Simulation summary

formula; symmetry; functional; conventional cell volume [Å³]; number of atoms in the cell
CsRbGe2I6; Pm; LDA; 384.0; 10